Q: What does the study of adsorption in HSE06 (starting from r2SCAN+rVV10's structures) give for rhombohedral Sn2Te3(0001) [R-3m, #166]?
A: The E_ads of CO (HSE06) is 0.00 eV.